First-principles data

[MACE-MPA-0 (machine-learned potential)] VRh₂Ga (space group I4/mmm): conventional cell volume (Z = 2) = 110.6 Å³, volume per atom = 13.83 Å³
[HSE06+D3(BJ)] SnPt3S4Se2Te2 (space group P1): conventional cell volume (Z = 1) = 242.8 Å³
[SevenNet-l3i5 (machine-learned potential)] InGa2AlO6 (space group Cm): conventional cell volume (20 atoms) = 232.1 Å³
[DFT (r2SCAN)] TiNiCu (space group I4mm): conventional cell volume = 75.72 Å³, number of formula units Z = 2
[PET-OMAD-S (machine-learned potential)] HgZnTe₂ (space group R3m): conventional cell volume (hexagonal axes) = 374.7 Å³, number of formula units Z = 3, volume per atom = 31.22 Å³
[DFT-PBEsol] LaNb₂Al₄ (space group I4/mmm): conventional cell volume (14 atoms) = 264.6 Å³
[DFT (r2SCAN)] transjordanite (Ni₂P): conventional cell volume (Z = 3) = 97.92 Å³
[r2SCAN+SOC] HgZnSe₂ (space group P6₃mc): conventional cell volume = 206.6 Å³, number of formula units Z = 2
[r2SCAN-L] AlIrNiGa (space group F-43m): conventional cell volume (Z = 4) = 209.5 Å³
[DFT-PBEsol] VWMoPd (space group I4mm): conventional cell volume (Z = 8) = 469.7 Å³, volume per atom = 14.68 Å³
[r2SCAN+U] pyroxmangite (MnSiO₃) (space group P1̄): conventional cell volume (70 atoms) = 811.3 Å³
[DFT-PBEsol] Hf2TiSiC4 (space group P3m1): conventional cell volume (8 atoms) = 109.6 Å³
[r2SCAN+rVV10] CrTi₂Te₆ (space group C2/m): conventional cell volume = 486.5 Å³, number of formula units Z = 2
[DFT (r2SCAN)] K2Cd(N3)4 (space group C2/m): conventional cell volume (30 atoms) = 478.5 Å³, volume per atom = 15.95 Å³
[SevenNet-l3i5+D3(BJ) (machine-learned potential)] In₃ScO₆ (space group R3): conventional cell volume (hexagonal axes, 30 atoms) = 381.1 Å³, volume per atom = 12.70 Å³
[HSE06+D3] CdTe (space group P42/mnm): conventional cell volume (Z = 4) = 281.9 Å³
[DFT-PBEsol] NiAuIn₄ (space group P4/mmm): conventional cell volume = 126.7 Å³, number of formula units Z = 1
[DFT (r2SCAN)] CuNpSe₂ (space group P2₁/c): conventional cell volume (16 atoms) = 356.2 Å³
[DFT (r2SCAN)] Li₂O₂ (space group Pnnm): conventional cell volume = 71.04 Å³, number of atoms in the cell = 8, volume per atom = 8.880 Å³
[r2SCAN+U+rVV10] CsVCl3 (space group P63/mmc): conventional cell volume (10 atoms) = 268.0 Å³
[BEEF-vdW] BaMg₂ (space group C2/c): conventional cell volume (12 atoms) = 429.4 Å³
[r2SCAN+rVV10] Cd5OS4 (space group I-4m2): conventional cell volume = 456.4 Å³, number of formula units Z = 2
[DFT (r2SCAN)] Rb4HfSe4 (space group I-42m): conventional cell volume (18 atoms) = 895.7 Å³
[DFT (r2SCAN)] InSBr (space group P21/c): conventional cell volume = 339.8 Å³, number of formula units Z = 4, volume per atom = 28.32 Å³